formula & space group & functional & bulk modulus [GPa] \\
\hline
Pd6Ge2Si & P-62m & PBEsol & 188 \\